First-principles data

Mg14.29Al28.57O57.14 glass, Nb substitutional on Al (Nb(Al)), arithmetic mean over sites | HSE (remark: this method missed its lab check; a learned potential made the glass) | vertical charge transition level above the VBM, charge -1 to 0: 3.25 eV | vertical trap depth below the conduction band edge for q = -1 → 0: 1.92 eV
P-3m1 CaMg2Bi2(0001) covered by C2/c Ta2O5(100) | r2SCAN+rVV10 | work of separation: 0.78 J/m2 | minimum atom–atom distance between film and substrate: 2.03 Å
Mn6Al2GaB6 in No. 12 | optPBE-vdW (remark: doubtful: it includes the strain energy of another functional's geometry) | E_f: -0.38 eV atom⁻¹
PrFe2Si2 in No. 139 | r²SCAN | Curie temperature excluding 4f moments: 824 K | TMF (4f moments excluded): 1370 K | paramagnetic Curie temperature θp with 4f moments omitted: 1370 K | energy width of the spin-wave spectrum: 620 meV
Sr3CaTe4 in Cmmm, at 600 K | r2SCAN+rVV10 | a-axis κph within one 100 nm crystallite: 2.5 W m-1 K-1 | intragranular κ_lat along the b axis (grain size 100 nm): 2.3 W m-1 K-1 | κL ∥ c (within one 100 nm grain): 2.6 W m-1 K-1
Cm AlGa3N4(010) [wurtzite (11-20)]/Fm-3m CaO(100) | r2SCAN+rVV10 with HSE06 band edges | VBO (AlGa3N4 relative to CaO): 0.68 eV | CBO (AlGa3N4 relative to CaO): -0.89 eV
KAgMoBr6 in No. 15 | r2SCAN+U+rVV10 | average Bader volume per K atom: 21.9 Å³ | average Bader volume per Ag atom: 18.0 Å³ | average Bader volume per Mo atom: 15.2 Å³ | average Bader volume per Br atom: 38.1 Å³
monoclinic HfO2 in No. 14, Mg-S pair (Mg(Hf)–S(O)) | r²SCAN (remark: Mg_Hf–S_O(+4) may not be converged) | trap level Et − Ev (4+/2+): 0.53 eV
In4NAs3 in No. 25 | GGA-PBEsol | lowest optical-branch frequency at the BZ center (negative for an imaginary mode): 43.05 cm^-1
Y6TeO12 in No. 148 | r²SCAN | effective mass of electrons in the (001) plane: 0.84 m_e | electron mass parallel to the c-axis: 1.2 m_e
TiNiGeSi in No. 31 | HSE (remark: doubtful: it includes the strain energy of another functional's geometry) | E_f: -0.43 eV atom⁻¹
Ti2Mo2Ni in No. 139 | r²SCAN | real relative permittivity (n² − k²) at 633 nm: 0.38 | ε2 at 633 nm: 35